First-principles data

With DFT (PBEsol), we obtain for TiZrHf4N4O6 [Cm] a conventional cell volume of 428.7 Å³ and a number of formula units Z of 2.
Calculations on In2TeO6 [P42/mnm] with DFT (r2SCAN) yield a unit cell volume of 222.5 Å³ and a number of formula units Z of 2.
With DFT (r2SCAN), we obtain for KAu2Sn2 [I4/mmm] a unit cell volume (Z = 2) of 266.8 Å³.
With r²SCAN+rVV10, we obtain for In3FrBr8 [P-3m1] a unit-cell volume of 573.2 Å³ and a number of formula units Z of 1.
With DFT-LDA, we obtain for Mg4Se3O [Pm-3m] a unit cell volume of 139.1 Å³, a number of atoms in the cell of 8 and a volume per atom of 17.39 Å³.
With hybrid DFT (HSE06), we obtain for ZnCdMg30O32 [P4/mmm] a cell volume V (64 atoms) of 603.5 Å³ and a volume per atom of 9.430 Å³.
Calculations on Hg2La [P6/mmm] with DFT (PBE) yield a volume of the unit cell of 81.26 Å³ and a number of atoms in the cell of 3.
With r²SCAN+rVV10, we obtain for AgSbO3 [Fd-3m] a unit cell volume (80 atoms) of 1078 Å³.
Calculations on Th3Si2 [P4/mbm] with BEEF-vdW yield a volume of the conventional unit cell (Z = 2) of 256.9 Å³ and a volume per atom of 25.69 Å³.
Calculations on GeWO4 [Cmmm] with r²SCANh yield a conventional cell volume of 243.4 Å³ and a number of atoms in the cell of 24.
Calculations on SnMoBa2As4 [P-1] with DFT (r2SCAN) yield a unit cell volume (Z = 8) of 1850 Å³.
With DFT (r2SCAN), we obtain for Dy4LiSe5 [I4/m] a conventional cell volume (20 atoms) of 463.4 Å³ and a volume per atom of 23.17 Å³.
Calculations on CaBPO5 [P3221] with MACE-MPA-0 (machine-learned potential) yield a conventional cell volume (Z = 3) of 264.0 Å³.
Calculations on V4KO10 [Cmcm] with PBE+D3 yield a volume of the conventional unit cell (Z = 4) of 799.2 Å³ and a volume per atom of 13.32 Å³.
With PET-OMAD-S (machine-learned potential), we obtain for chalcopyrite GaCuSe2 a unit cell volume (16 atoms) of 343.7 Å³ and a volume per atom of 21.48 Å³.
With DFT (r2SCAN), we obtain for ordered Mg0.25Cd0.5Zn0.25Sb [Pc] a conventional cell volume (16 atoms) of 446.4 Å³.
With DFT (r2SCAN), we obtain for CuGeF6 [P-1] a volume of the conventional unit cell (Z = 1) of 93.52 Å³.
With vdW-DF-cx, we obtain for filled skutterudite Ru4LaP12 a unit cell volume (Z = 2) of 523.3 Å³.
With hybrid DFT (HSE06), we obtain for BeZnO2 [Pna21] a unit-cell volume of 144.3 Å³ and a number of atoms in the cell of 16.
With hybrid DFT (HSE06), we obtain for ilmenite-type VCuO3 [R-3] a volume of the conventional unit cell (hexagonal axes, Z = 6) of 306.0 Å³ and a volume per atom of 10.20 Å³.
With r²SCAN+U, we obtain for Ra2MnCl6 [P-3m1] a cell volume of 241.1 Å³ and a number of atoms in the cell of 9.
Calculations on Y3AsTe2 [P-3m1] with DFT (PBEsol) yield a cell volume of 159.9 Å³ and a number of atoms in the cell of 6.
With DFT-LDA, we obtain for rutile IrO2 a conventional cell volume (6 atoms) of 61.41 Å³.
Calculations on BiMg4Rb4As3 [I4mm] with PET-OMat-S (machine-learned potential) yield a unit cell volume of 760.6 Å³, a number of formula units Z of 2 and a volume per atom of 31.69 Å³.
With r²SCAN+rVV10, we obtain for SrNa2I4 [Imma] a conventional cell volume of 1171 Å³, a number of atoms in the cell of 28 and a volume per atom of 41.82 Å³.
Calculations on AlGa2MgSr [I-4m2] with PET-OMAD-S (machine-learned potential) yield a volume of the conventional unit cell of 217.4 Å³, a number of atoms in the cell of 10 and a volume per atom of 21.74 Å³.
Calculations on MoNbTa2P4 [P3m1] with DFT (PBEsol) yield a unit cell volume (8 atoms) of 121.5 Å³.
With DFT (PBE), we obtain for ordered InSb0.5As0.5 [P3m1] a unit cell volume of 130.8 Å³, a number of atoms in the cell of 4 and a volume per atom of 32.69 Å³.
With DFT (r2SCAN), we obtain for Pt3Cs2S4 [Fmmm] a cell volume V (36 atoms) of 987.1 Å³.
Calculations on HgICl [Pmm2] with HSE06+D3 yield a cell volume (3 atoms) of 99.69 Å³.
Calculations on RbSi [P-62m] with DFT (r2SCAN) yield a conventional cell volume (12 atoms) of 558.2 Å³.
Calculations on ordered GaP0.5Sb0.5 [P3m1] with r²SCAN+D4 yield a volume of the conventional unit cell (4 atoms) of 96.37 Å³.